DFT results

crystal, space group, system, theory, remark, result
TaSr2N3, "C2/c, #15", Ti atom occupying a Ta lattice site, r2SCAN with HSE06 band edges, -, (3+/2+) thermodynamic transition level above the valence band edge 0.36 eV; (3+/2+) thermodynamic transition level below the conduction band edge 3.15 eV; (0/1−) thermodynamic transition level above the valence band edge 0.75 eV; (0/1−) thermodynamic transition level below the conduction band edge 2.76 eV
CaFe3Sn4, Fmmm, "double counting: fixed, bands: r2scan, kelvin: 600", r2SCAN+DMFT at 600 K with a fixed double counting, -, "magnetic-ion character at the poorer band edge in DMFT, set to 0 if gapless or if a wide band determines the gap 0.00 %"
β-Mo2NdRbO8, -, "F atom occupying an O lattice site, 8d site (0.23, 0.41, 0.68)", r2SCAN with HSE06 band edges, -, 300 K emission peak width (FWHM) for capture of a VBM hole by the 0 charge state 0.71 eV
NH4LiPO3F, P21/c, -, r2SCAN+rVV10 and r2SCAN, -, position of the strongest Raman peak 3211 1/cm; integrated intensity of the strongest Raman line as a percentage of the total 16; scattering efficiency of the strongest Raman line 43 ×10⁻⁹ per cm per sr; spectrally integrated Raman efficiency (all bands) 270 ×10⁻⁹ per cm per sr; mean ε∞ 2.32
PdIr3Sr2Ge4, "P-4m2, #115", -, r2SCAN meta-GGA, -, Im ε_inter at ħω = 0.5 eV 79; Im ε_inter at ħω = 0.75 eV 58; Im ε_inter at ħω = 1 eV 39; Im ε_inter at ħω = 1.25 eV 35; Im ε_inter at ħω = 1.5 eV 26; Im ε_inter at ħω = 2 eV 11
TiSi on c-BN(110), -, -, r2SCAN with HSE06 band edges, this method failed its lab check, electron Schottky barrier 3.31 eV; hole Schottky barrier 2.47 eV
VPN3, "Amm2, #38", -, HSE06 hybrid DFT, -, computed band-gap energy 0.76 eV
Zr2Hf3N4, "C2/m, #12", -, r2SCAN meta-GGA, "metallic, and in good metals electrons carry most of the heat", K/G 1.83; P-wave velocity VP 6.01 km s⁻¹; transverse elastic wave velocity vt 3.38 km s⁻¹; Debye-averaged speed of sound 3.77 km s⁻¹; T_Debye 475 K; minimum lattice thermal conductivity 1.3 W/m·K